First-principles data

DFT-r2SCAN run on PtCuAs [C2/m] finished: net spin moment = 0.0 μB per atom